Within r2SCAN, with a core hole, TlVO3 (Pbcm) (element: O) is found to have a mean O 1s binding energy with a core hole of 528.07 eV and a range of the O 1s binding energies over the sites of 0.69 eV. Sr19V12O49 (#143) (element: O) was studied in r2SCAN, with a core hole, where its mean O 1s binding energy with a core hole equals 529.46 eV and its range of the O 1s binding energies over the sites equals 3.37 eV.